Simulation summary

Task: estimate the RPA@r2SCAN result for Fe4Si3Ge (Im-3m).
Answer: formation energy from the elements -0.2 eV/atom

Task: estimate the r²SCAN result for Sc2ZrCo4Ge4 (Immm).
Answer: formation energy from the elements -0.6 eV/atom

Q: What does r²SCAN give for NbMnGe (I4/mmm)?
A: The formation energy from the elements is -0.4 eV/atom.

Q: What does r²SCAN give for zinc(II) oxide (spin-paired calculation)?
A: The formation energy from the elements is -1.6 eV/atom.
When ZnO (zincite, P63mc) is measured, the formation enthalpy is -348.3 kJ/mol, or -1.805 eV/atom (298 K).